Computed values

| Formula | Space group | System | Functional | Remark | Result |
|---|---|---|---|---|---|
| (Al2O3)0.439(HfO2)0.561 glass | - | - | r2SCAN+rVV10 | a learned potential made the glass | vibrational entropy at 300 K 1.94 k_B per atom; phonon zero-point energy 81.2 meV atom⁻¹ |
| L12 TaCo3 | - | +1.5% (001) biaxial strain, out-of-plane dimension fixed | PBEsol+DMFT | - | electronic specific-heat coefficient γ 12.504 mJ/(mol K²) |
| ordered ZnSnSb0.5As1.5 | No. 5 | - | r2SCAN+rVV10, harmonic | - | maximum phonon wavenumber at the r2SCAN level 238 1/cm; S_vib(298 K, r2SCAN) 149.2 J/(mol K); softest unstable phonon frequency calculated with the r2SCAN functional (negative, or 0 if there is none) 0 1/cm; r2SCAN rms vibrational amplitude of Sb per Cartesian direction at 0 K 0.0389 Å; Sb phonon band center from r2SCAN 129 1/cm; Sb-sublattice mean force constant at the r2SCAN level 148 N/m |
| MgNiAgIn | No. 111 | - | PBEsol+DMFT | - | electronic specific-heat coefficient γ 4.920 mJ/(mol K²) |
| V4Cr3Co | No. 47 | - | r2SCAN | - | hull distance 46 meV atom⁻¹; cohesive energy per atom 4.27 eV per atom; density of states at the Fermi energy 0.49 per eV per atom; bare linear specific-heat coefficient γ_b 9.28 mJ/(mol K²); ρ 6.98 g/cm3 |
| BiMnO(AsO4) | No. 2 | - | r2SCAN+U | - | S_vib at 50 K 17.6 J/(mol K); S_vib at 100 K 53.6 J/(mol K); S_vib at 200 K 124.0 J/(mol K); S_vib at 298 K 180.0 J/(mol K); S_vib at 600 K 299.2 J/(mol K); S_vib at 1000 K 396.8 J/(mol K) |
| Ca2Bi2O2S3 | No. 12 | - | r2SCAN | - | C_V at 50 K 60.3 J/(mol K); C_V at 100 K 124.2 J/(mol K); C_V at 200 K 182.7 J/(mol K); C_V at 298 K 202.5 J/(mol K); C_V at 600 K 218.7 J/(mol K); C_V at 1000 K 222.3 J/(mol K) |
| double perovskite Ba2MnWO6 | Fm-3m | - | a learned potential, harmonic, on a structure that the potential relaxed and DFT didn't | - | ω_upper/ω_lower of the lowest phonon gap (MLIP, 1 if none) 1.03; zero-point vibrational energy (ZPVE) from a machine-learning interatomic potential 56.1 meV atom⁻¹; MLIP vibrational entropy S_vib at 298 K 241 J/(mol K) |